Computed values

Calculations on PdCu5Zn4 (space group C2/m) with r²SCAN yield a R(450 nm) of 51 %, a R(550 nm) of 65 %, a R(633 nm) of 80 % and a R(650 nm) of 82 %.
With r²SCAN, we obtain for Ba2PtIn7 (space group P-4m2) a R(450 nm) of 59 %, a R(550 nm) of 59 %, a R(633 nm) of 61 % and a R(650 nm) of 61 %.
Calculations on Y4MgRh2Cu (space group P4/mmm) with r²SCAN yield a R(450 nm) of 40 %, a R(550 nm) of 36 %, a R(633 nm) of 38 % and a R(650 nm) of 40 %.
Calculations on La4IrSn2 (space group C2/m) with r²SCAN yield a R(450 nm) of 46 %, a R(550 nm) of 46 %, a R(633 nm) of 51 % and a R(650 nm) of 51 %.
With r²SCAN, we obtain for Ta2IrAu (space group P4/mmm) a R(450 nm) of 52 %, a R(550 nm) of 52 %, a R(633 nm) of 55 % and a R(650 nm) of 56 %.
Calculations on V4Ru3Ir (space group Pmmm) with r²SCAN yield a R(450 nm) of 59 %, a R(550 nm) of 57 %, a R(633 nm) of 58 % and a R(650 nm) of 58 %.
With r²SCAN, we obtain for CaNi2SiP (space group I4mm) a R(450 nm) of 39 %, a R(550 nm) of 31 %, a R(633 nm) of 43 % and a R(650 nm) of 46 %.
Calculations on SrRhGa4Ge2 (space group P4/mmm) with r²SCAN yield a R(450 nm) of 51 %, a R(550 nm) of 56 %, a R(633 nm) of 57 % and a R(650 nm) of 58 %.
With r²SCAN, we obtain for CaY2CSb (space group P4/mmm) a R(450 nm) of 32 %, a R(550 nm) of 29 %, a R(633 nm) of 31 % and a R(650 nm) of 32 %.
With r²SCAN, we obtain for Pt8Cu3B2 (space group C2/m) a R(450 nm) of 53 %, a R(550 nm) of 58 %, a R(633 nm) of 59 % and a R(650 nm) of 59 %.
With r²SCAN, we obtain for CaAlGe (space group Pnma) a R(450 nm) of 51 %, a R(550 nm) of 47 %, a R(633 nm) of 47 % and a R(650 nm) of 48 %.
Calculations on Y5Pd2Al4 (space group Pbam) with r²SCAN yield a R(450 nm) of 52 %, a R(550 nm) of 54 %, a R(633 nm) of 54 % and a R(650 nm) of 55 %.
With r²SCAN, we obtain for BaYMg6 (space group P-6m2) a R(450 nm) of 56 %, a R(550 nm) of 66 %, a R(633 nm) of 73 % and a R(650 nm) of 72 %.
Calculations on Hf2V2GeSi (space group P4mm) with r²SCAN yield a R(450 nm) of 53 %, a R(550 nm) of 55 %, a R(633 nm) of 56 % and a R(650 nm) of 56 %.
Calculations on Co2IrPt (space group R-3m) with r²SCAN yield a R(450 nm) of 65 %, a R(550 nm) of 68 %, a R(633 nm) of 69 % and a R(650 nm) of 69 %.
Calculations on Zr5Ga3O (space group P63/mcm) with r²SCAN yield a R(450 nm) of 48 %, a R(550 nm) of 48 %, a R(633 nm) of 50 % and a R(650 nm) of 50 %.
Calculations on AuTaS2 (space group P63/mmc) with r²SCAN yield a R(450 nm) of 31 %, a R(550 nm) of 43 %, a R(633 nm) of 43 % and a R(650 nm) of 43 %.
With r²SCAN, we obtain for Zr2CuSi4 (space group Cmcm) a R(450 nm) of 53 %, a R(550 nm) of 52 %, a R(633 nm) of 52 % and a R(650 nm) of 52 %.
With r²SCAN, we obtain for DyNiGa (space group Pnma) a R(450 nm) of 47 %, a R(550 nm) of 54 %, a R(633 nm) of 56 % and a R(650 nm) of 56 %.
Calculations on Zr2TaC3 (space group Pnma) with r²SCAN yield a R(450 nm) of 39 %, a R(550 nm) of 35 %, a R(633 nm) of 29 % and a R(650 nm) of 28 %.
Calculations on Ti3Ni3Pt2 (space group Pmmm) with r²SCAN yield a R(450 nm) of 59 %, a R(550 nm) of 58 %, a R(633 nm) of 60 % and a R(650 nm) of 60 %.
Calculations on MgPd5Zn6 (space group Immm) with r²SCAN yield a R(450 nm) of 41 %, a R(550 nm) of 59 %, a R(633 nm) of 74 % and a R(650 nm) of 75 %.
With r²SCAN, we obtain for TiPd6Sn (space group P4/mmm) a R(450 nm) of 62 %, a R(550 nm) of 68 %, a R(633 nm) of 64 % and a R(650 nm) of 62 %.
Calculations on Sc3Ag4Ge2Si2 (space group Immm) with r²SCAN yield a R(450 nm) of 50 %, a R(550 nm) of 51 %, a R(633 nm) of 51 % and a R(650 nm) of 51 %.
Calculations on Y6Ge2Te3S (space group C2/m) with r2SCAN+rVV10 yield a R(450 nm) of 31 %, a R(550 nm) of 33 %, a R(633 nm) of 37 % and a R(650 nm) of 37 %.
Calculations on La2AgO4 (space group I4/mmm) with r²SCAN yield a R(450 nm) of 9 %, a R(550 nm) of 7 %, a R(633 nm) of 7 % and a R(650 nm) of 8 %.
With r²SCAN, we obtain for CuInTiSe3 (space group Cmcm) a R(450 nm) of 37 %, a R(550 nm) of 43 %, a R(633 nm) of 47 % and a R(650 nm) of 47 %.
Calculations on PdAu8Al2 (space group C2/m) with r²SCAN yield a R(450 nm) of 54 %, a R(550 nm) of 64 %, a R(633 nm) of 70 % and a R(650 nm) of 71 %.
With r²SCAN, we obtain for Pd3Cu2Ga4 (space group C2/m) a R(450 nm) of 51 %, a R(550 nm) of 58 %, a R(633 nm) of 67 % and a R(650 nm) of 69 %.
Calculations on Li8AuIn2 (space group R-3m) with r²SCAN yield a R(450 nm) of 60 %, a R(550 nm) of 80 %, a R(633 nm) of 81 % and a R(650 nm) of 81 %.
With r²SCAN, we obtain for Ta7Mo (space group Cmmm) a R(450 nm) of 46 %, a R(550 nm) of 44 %, a R(633 nm) of 48 % and a R(650 nm) of 50 %.
Calculations on Ir2ZnSi (space group Cmcm) with r²SCAN yield a R(450 nm) of 47 %, a R(550 nm) of 49 %, a R(633 nm) of 49 % and a R(650 nm) of 49 %.